DFT results

PBEsol run on TiScN₂ (space group I4₁/amd), (100) surface finished: workfunction = 2.58 eV
PBEsol run on Nb₄BAs₃ (space group P6₃/mmc), (101̄0) surface finished: workfunction = 4.51 eV
r2SCAN run on Zr₃N (space group R3̄c) finished: unscreened Drude ħω_p = 3.06 eV, minimum unscreened plasma energy over polarizations = 2.73 eV, first (lowest) plasmon energy = 13.67 eV, solar absorptance of an opaque sample = 46 %, VLT (10 nm film) = 24 %, width of the energy range where the principal components of Re ε differ in sign = 0.00 eV
r2SCAN run on PaTh₂Ce₃N₆ (space group C2/m) finished: mean atomic volume = 16.7 Å^3/atom
r²SCAN+U shifted to the HSE06 gap run on Ni₂PbF₉ (space group C2) finished: calculated absorption onset relative to the band gap = 0.00 eV, direct optical absorption onset E_onset at 10 μm⁻¹ = 1.36 eV, direct-transition absorption coefficient α(589 nm) = 9.8 per μm, theoretical maximum power conversion efficiency of a 0.5 μm thick solar cell from direct absorption = 33.7 %
HSE06 + SOC run on GaIn₃P₄ (space group P4̄3m), positive charge carriers (holes) finished: highest power factor normalised by the relaxation time at 300 K = 14 ×10¹⁰ W/(m K² s), highest power factor normalised by the relaxation time at 600 K = 42 ×10¹⁰ W/(m K² s), highest power factor normalised by the relaxation time at 900 K = 76 ×10¹⁰ W/(m K² s)
r²SCAN + SOC run on monoclinic CdSiO₃ finished: spin splitting of the valence band = 0.00 meV, k-linear spin-splitting coefficient of the valence band = 0.00 eV Å, conduction-band spin splitting = 0.00 meV, SOC-induced spin-splitting parameter α (conduction band) = 0.00 eV Å
r²SCAN+rVV10 with HSE06 band edges run on SnB₂O₃F₂ (space group P31m), oxygen antisite on the fluorine site finished: E(1+/0) - E_VBM = 0.35 eV, E_CBM - E(1+/0) = 5.46 eV, E(0/1-) - E_VBM = 1.06 eV, E_CBM - E(0/1-) = 4.75 eV
r²SCAN+U run on Ga2V3O8 (space group C2/c) finished: principal EFG component V_zz at the Ga site = -3.53 ×10²¹ V/m², gallium electric field gradient (EFG) asymmetry parameter = 0.26, Ga quadrupolar coupling constant C_Q (absolute value) = 14.6 MHz, highest ν_NQR(Ga) = 7.38 MHz
r2SCAN run on BiRhZr (space group F4̄3m), (110) surface finished: specific surface energy = 1.47 J/m2
r²SCAN+rVV10 with HSE06 band edges run on Bi₄GeSe₇ (space group P3̄m1), selenium vacancy defect, 2d site at (1/3, 2/3, 0.65), at the chemical potential limit minimizing the defect formation energy (remark: By its imaginary polar vibration the perfect crystal would distort at 0 K, and these numbers are for the undistorted form) finished: charge-state +2 formation energy (E_F at the VB maximum) = 0.54 eV, charge-state 0 formation energy (E_F at the VB maximum) = 1.36 eV
r2SCAN run on HfCd₂BiO₆ (space group R3) finished: magnetic moment = 0.09 μB per atom
r²SCAN with HSE06 band edges run on wurtzite-stannite CdCu₂SiS₄, cadmium vacancy defect, growth conditions giving the lowest defect formation energy (remark: further charges may be stable) finished: charge-state -1 formation energy (E_F at the VB maximum) = 2.38 eV, charge-state -2 formation energy (E_F at the VB maximum) = 2.78 eV
r2SCAN run on Ir₇Y₂B₃ (space group P6/mmm) finished: PDOS(E_F) of yttrium 4d orbitals per eV per atom of Y = 0.32, PDOS(E_F) of iridium 5d orbitals per eV per atom of Ir = 0.57, PDOS(E_F) of boron 2p orbitals per eV per atom of B = 0.14
r²SCAN+U run on Mn₅OF₁₁ (space group P1) finished: elastic stiffness constant C45 = 1.5 GPa, elastic stiffness constant C46 = -2.6 GPa, elastic stiffness constant C56 = -10.5 GPa
r²SCAN+U run on Co₂SeO₃F₂ (space group Pnma), absolute temperature 600 K finished: wavenumber below which vibrational modes carry 50% of the heat current = 58 cm⁻¹, wavenumber below which vibrational modes carry 90% of the heat current = 203 cm⁻¹
r²SCAN0 run on K₄OI₂ (space group I4/mmm) finished: calculated smallest direct gap = 3.534 eV
vdW-DF-cx run on Al₂Ir₆B (space group Fm3̄m), (111) surface, 9.1 Å thick film finished: average DOS within approximately ±0.2 eV of the Fermi level = 0.876 states/eV per atom
LAK run on GaPt₂Zr₂Sb (space group I4̄2d), at p = 1 GPa finished: calculated band gap = 1.43 eV
r2SCAN run on AgZnIrF6 (space group P-31c) finished: mean Bader atomic volume of silver = 20.3 Å^3, mean Bader atomic volume of zinc = 8.9 Å^3, mean Bader atomic volume of iridium = 14.5 Å^3, mean Bader atomic volume of fluorine = 14.0 Å^3
r2SCAN run on GaPd₄Sr₂Si₃ (space group P4̄m2) finished: unscreened Drude ħω_p = 4.81 eV, minimum unscreened plasma energy over polarizations = 3.73 eV, first (lowest) plasmon energy = 13.13 eV, plasmonic quality factor −ε_1/ε_2 at 633 nm = 0.93, solar absorptance of an opaque sample = 30 %, VLT (10 nm film) = 40 %
r²SCAN+rVV10 run on BiSbSeBr (space group R3̄m) finished: hull distance = 24 meV/atom, E_coh = 2.83 eV atom⁻¹, ρ = 6.26 g/cm^3, E_form (SOC) = -0.385 eV atom⁻¹
r²SCAN+rVV10 run on melt-quenched amorphous 67HfO₂-27SiO₂-6TiO₂ (mol%) (remark: a learned potential made the glass) finished: mass density = 7.04 g/cm^3
r2SCAN run on Ga₈IrZr₂ (space group P4/mmm) finished: calculated band gap = 0.00 eV